First-principles data

According to HSE12s, YAg$_2$Ga$_2$ in I4/mmm has a volume of the unit cell (Z = 2) of 199.2 Å³ and a volume per atom of 19.92 Å³. According to PBEsol, IrNi$_5$ in Cmmm has a volume of the unit cell of 132.8 Å³ and a number of atoms in the cell of 12. At the PBEsol level, β-PbO$_2$ in P4$_2$/mnm shows a volume of the unit cell of 84.86 Å³ and a number of formula units Z of 2. According to MS1, MgZr$_3$N in Pm$\bar{3}$m has a volume of the unit cell of 92.18 Å³ and a number of formula units Z of 1. At the PBEsol level, Heusler ScNi$_2$Ga shows a volume of the unit cell of 211.8 Å³, a number of atoms in the cell of 16 and a volume per atom of 13.24 Å³. At the revPBE+D3(BJ) level, Mg$_2$SnGeO$_6$ in R3 shows a volume of the unit cell (hexagonal axes) of 322.3 Å³ and a number of formula units Z of 3. According to r2SCAN+SOC, Hg$_4$S$_2$SeTe in Amm2 has a volume of the unit cell of 461.6 Å³, a number of formula units Z of 2 and a volume per atom of 28.85 Å³. According to r2SCAN+rVV10, RbMgZnBr5 in C2/c has a volume of the unit cell of 977.9 Å³ and a number of atoms in the cell of 32.